First-principles data

With r²SCAN, we obtain for TaNb$_2$MoCo$_2$ (Fmm2) an elastic constant (C44) of 89.3 GPa, an elastic constant (C55) of 83.0 GPa and an elastic constant (C66) of 87.6 GPa.